Computed values

According to r²SCAN, orthorhombic Ir3W2V (space group Pmmm, #47) has an energy above hull of 25 meV/atom, a cohesive energy of 7.37 eV/atom, a states at Fermi level of 0.57 per eV per atom, an unenhanced Sommerfeld coefficient of 8.04 mJ/(mol K²), a density of 18.99 g/cm³ and a formation energy with spin-orbit coupling of -0.369 eV/atom.
According to r²SCAN, tetragonal Zn2AuPt (space group I4/mmm, #139) has an energy above hull of 35 meV/atom, a cohesive energy of 3.41 eV/atom, a states at Fermi level of 0.33 per eV per atom, an unenhanced Sommerfeld coefficient of 3.12 mJ/(mol K²), a density of 14.65 g/cm³ and a formation energy with spin-orbit coupling of -0.389 eV/atom.
According to r²SCAN, Ca2RhCuSn4 (space group Amm2) has an energy above hull of 27 meV/atom, a cohesive energy of 3.85 eV/atom, a states at Fermi level of 0.34 per eV per atom, an unenhanced Sommerfeld coefficient of 6.40 mJ/(mol K²), a density of 6.63 g/cm³ and a formation energy with spin-orbit coupling of -0.529 eV/atom.
According to r²SCAN+U, monoclinic V2InTl3F9 (space group C2/m, #12) has an energy above hull of 64 meV/atom, a states at Fermi level of 0.17 per eV per atom, an unenhanced Sommerfeld coefficient of 6.1 mJ/(mol K²), a density of 6.64 g/cm³ and a formation energy with spin-orbit coupling of -2.421 eV/atom.
According to r²SCAN, tetragonal GaIr5Y2B2 (space group P4/mbm, #127) has an energy above hull of 15 meV/atom, a cohesive energy of 6.70 eV/atom, a states at Fermi level of 0.21 per eV per atom, an unenhanced Sommerfeld coefficient of 5.0 mJ/(mol K²), a density of 14.26 g/cm³ and a formation energy with spin-orbit coupling of -0.771 eV/atom.
At the r²SCAN level, tetragonal PdIr2Rh9 (space group P4/mmm, #123) shows an energy above hull of 26 meV/atom, a cohesive energy of 5.60 eV/atom, a states at Fermi level of 1.16 per eV per atom, an unenhanced Sommerfeld coefficient of 32.6 mJ/(mol K²), a density of 14.12 g/cm³ and a formation energy with spin-orbit coupling of 0.005 eV/atom.
At the r²SCAN level, rhombohedral Al7Au3La (space group R-3c, #167) shows an energy above hull of 31 meV/atom, a cohesive energy of 4.14 eV/atom, a states at Fermi level of 0.19 per eV per atom, an unenhanced Sommerfeld coefficient of 4.8 mJ/(mol K²), a density of 7.49 g/cm³ and a formation energy with spin-orbit coupling of -0.593 eV/atom.
According to r²SCAN, monoclinic Pt8Mn2Ti (space group C2/m, #12) has an energy above hull of 90 meV/atom, a cohesive energy of 5.76 eV/atom, a states at Fermi level of 0.73 per eV per atom, an unenhanced Sommerfeld coefficient of 18.8 mJ/(mol K²), a density of 17.23 g/cm³ and a formation energy with spin-orbit coupling of -0.597 eV/atom.
At the r²SCAN level, Zr2TaRu3 (space group Cmmm) shows an energy above hull of 30 meV/atom, a cohesive energy of 6.96 eV/atom, a states at Fermi level of 0.54 per eV per atom, an unenhanced Sommerfeld coefficient of 7.56 mJ/(mol K²), a density of 11.04 g/cm³ and a formation energy with spin-orbit coupling of -0.596 eV/atom.
At the r²SCAN level, NbMnCo (space group Imma) shows an energy above hull of 101 meV/atom, a cohesive energy of 4.87 eV/atom, a states at Fermi level of 0.99 per eV per atom, an unenhanced Sommerfeld coefficient of 7.02 mJ/(mol K²) and a density of 8.57 g/cm³.
According to r²SCAN, tetragonal AuNb14Ta (space group P4/mmm, #123) has an energy above hull of 0.0 meV/atom, a cohesive energy of 6.40 eV/atom, a states at Fermi level of 0.90 per eV per atom, an unenhanced Sommerfeld coefficient of 34.1 mJ/(mol K²), a density of 9.73 g/cm³ and a formation energy with spin-orbit coupling of -0.065 eV/atom.
At the r²SCAN level, tetragonal PbPd2La2 (space group P4/mbm, #127) shows an energy above hull of 0.0 meV/atom, a cohesive energy of 4.68 eV/atom, a states at Fermi level of 0.52 per eV per atom, an unenhanced Sommerfeld coefficient of 6.15 mJ/(mol K²), a density of 9.16 g/cm³ and a formation energy with spin-orbit coupling of -0.911 eV/atom.